Computed values

Ti6ZnTe2 (P-62m) was studied in r²SCAN, where its hyperbolic spectral bandwidth Δ(ħω) equals 0.00 eV and its avg. Im ε_inter for λ from 800 to 2500 nm equals 44.

CaLa2Pd4Ga2 (C2/m) was studied in r²SCAN, where its hyperbolic spectral bandwidth Δ(ħω) equals 0.00 eV and its avg. Im ε_inter for λ from 800 to 2500 nm equals 39.

Within r²SCAN, Mg3TiPt12 (P4/mmm) is found to have a hyperbolic spectral bandwidth Δ(ħω) of 0.00 eV and an avg. Im ε_inter for λ from 800 to 2500 nm of 42.

TiSbS2 (R-3m) was studied in r²SCAN, where its hyperbolic spectral bandwidth Δ(ħω) equals 0.02 eV and its avg. Im ε_inter for λ from 800 to 2500 nm equals 22.

Within r2SCAN+rVV10, Y5GeTe5 (C2/m) is found to have a hyperbolic spectral bandwidth Δ(ħω) of 0.00 eV and an avg. Im ε_inter for λ from 800 to 2500 nm of 2.2.

Ti2V3Ni (R-3m) was studied in r²SCAN, where its hyperbolic spectral bandwidth Δ(ħω) equals 0.00 eV and its avg. Im ε_inter for λ from 800 to 2500 nm equals 62.

Within r²SCAN, La3AgZn8 (R3m) is found to have a hyperbolic spectral bandwidth Δ(ħω) of 0.00 eV and an avg. Im ε_inter for λ from 800 to 2500 nm of 63.

Within r²SCAN, AcMgPtZn2 (Imm2) is found to have a hyperbolic spectral bandwidth Δ(ħω) of 0.00 eV and an avg. Im ε_inter for λ from 800 to 2500 nm of 47.

Within r²SCAN, Pr2CBr (P63/mmc) is found to have a hyperbolic spectral bandwidth Δ(ħω) of 0.71 eV and an avg. Im ε_inter for λ from 800 to 2500 nm of 2.0.

La3PTe2 (C2/c) was studied in r2SCAN+rVV10, where its hyperbolic spectral bandwidth Δ(ħω) equals 0.00 eV and its avg. Im ε_inter for λ from 800 to 2500 nm equals 6.6.

NiCuZn (C2/c) was studied in r²SCAN, where its hyperbolic spectral bandwidth Δ(ħω) equals 0.00 eV and its avg. Im ε_inter for λ from 800 to 2500 nm equals 25.

SrPdAl5 (P4/mmm) was studied in r²SCAN, where its hyperbolic spectral bandwidth Δ(ħω) equals 0.00 eV and its avg. Im ε_inter for λ from 800 to 2500 nm equals 26.

Within r²SCAN, Y2Cu7 (R-3m) is found to have a hyperbolic spectral bandwidth Δ(ħω) of 0.00 eV and an avg. Im ε_inter for λ from 800 to 2500 nm of 42.

Sr2IrIn8 (P4/mmm) was studied in r²SCAN, where its hyperbolic spectral bandwidth Δ(ħω) equals 0.00 eV and its avg. Im ε_inter for λ from 800 to 2500 nm equals 56.

Zr3AgC (Cmcm) was studied in r²SCAN, where its hyperbolic spectral bandwidth Δ(ħω) equals 0.00 eV and its avg. Im ε_inter for λ from 800 to 2500 nm equals 33.

Within r²SCAN, Mg2Ir3Ge (R-3m) is found to have a hyperbolic spectral bandwidth Δ(ħω) of 0.00 eV and an avg. Im ε_inter for λ from 800 to 2500 nm of 46.